DFT results

DFT-PBE run on orthorhombic Pt2CoTi3GeSi2 (No. 38) finished: unit cell volume = 264.8 Å³, number of atoms in the cell = 18
hybrid DFT (HSE06) run on monoclinic Au4SnSiBi4 (No. 6) finished: conventional cell volume = 262.6 Å³, number of formula units Z = 1
DFT-PBE run on tetragonal LaSb (No. 123) finished: cell volume (Z = 1) = 60.80 Å³
PET-OMat-S (machine-learned potential) run on Cd6PbTe7 (R3m) finished: unit cell volume (hexagonal axes) = 1593 Å³, number of formula units Z = 3
r2SCAN+rVV10 run on Hf3N3SeCl (R3m) finished: volume of the conventional unit cell (hexagonal axes, Z = 6) = 750.2 Å³
revTPSS run on NaCl-type YbTe finished: unit cell volume = 236.9 Å³, number of atoms in the cell = 8
DFT-PBEsol run on monoclinic NiPt3Si4 (No. 8) finished: cell volume V (32 atoms) = 451.9 Å³, volume per atom = 14.12 Å³
r2SCAN+rVV10 run on PdIn16Nb15O48 (P1) finished: unit cell volume = 1266 Å³, number of formula units Z = 1
r2SCAN+rVV10 run on rhombohedral Al3Ga5Se12 (No. 160) finished: unit cell volume (hexagonal axes) = 1381 Å³, number of formula units Z = 3
PET-OMat-S (machine-learned potential) run on orthorhombic MoW (No. 74) finished: unit cell volume (8 atoms) = 127.8 Å³
DFT (r2SCAN) run on monoclinic GaZn2Fe6 (No. 12) finished: unit cell volume (Z = 2) = 222.8 Å³
DFT (r2SCAN) run on trigonal AlAg2La3 (No. 164) finished: unit-cell volume = 336.0 Å³, number of atoms in the cell = 12